Computed values

r²SCAN predicts that magnesium zinc tungsten oxide (Mg2ZnWO6) in No. 146 has a unit cell volume (hexagonal axes, 30 atoms) of 321.0 Å³ and a volume per atom of 10.70 Å³.
HSE06 gives gadolinium scandium tungsten oxide (Gd7ScW12O48) in No. 146 a unit cell volume (hexagonal axes, Z = 3) of 4641 Å³.
r²SCAN gives Y4GaN5 in Pmn21 a conventional cell volume of 274.4 Å³ and a number of formula units Z of 2.
r²SCAN predicts that barium lutetium oxide (Ba3Lu4O9) in No. 155 has a cell volume V (hexagonal axes) of 775.9 Å³ and a number of atoms in the cell of 48.
r²SCAN predicts that Ag3TaTe3Se in Pmn21 has a cell volume V (16 atoms) of 493.1 Å³ and a volume per atom of 30.82 Å³.
r²SCAN gives La8LuSc7SbAsSe12S8Br2 in No. 1 a volume of the conventional unit cell (Z = 1) of 1020 Å³ and a volume per atom of 25.49 Å³.
r2SCAN+rVV10 gives LuAgSe2 in I41/amd a unit-cell volume (Z = 4) of 369.6 Å³.
r²SCAN predicts that zirconium zinc aluminum germanide (ZrZnAlGe) in No. 119 has a unit cell volume (Z = 2) of 137.4 Å³.
LDA gives rubidium yttrium oxide (RbYO2) in No. 166 a conventional cell volume (hexagonal axes) of 193.1 Å³ and a number of atoms in the cell of 12.
HSE06 predicts that Ta2W3 in I4/mmm has a cell volume (Z = 2) of 165.7 Å³ and a volume per atom of 16.57 Å³.
HSE06+D3 gives SbAsSe3 in No. 62 a unit-cell volume (Z = 4) of 482.6 Å³.
LDA gives Eu3Sb4S9 in No. 62 a conventional cell volume (Z = 4) of 1427 Å³.
PBEsol predicts that GeSc2Se2Te2 in No. 166 has a volume of the conventional unit cell (hexagonal axes) of 580.2 Å³, a number of formula units Z of 3 and a volume per atom of 27.63 Å³.
LDA gives isoferroplatinum (FePt3) (remark: not the ground state) a cell volume (Z = 1) of 55.86 Å³ and a volume per atom of 13.96 Å³.
PBEsol gives the Zr-Pt-Pd-In compound ZrPtPdIn in No. 44 a unit cell volume (8 atoms) of 140.4 Å³ and a volume per atom of 17.55 Å³.
PET-OMat-S (machine-learned potential) predicts that the Au-Cd compound Au8Cd3 in No. 12 has a volume of the unit cell (22 atoms) of 410.4 Å³.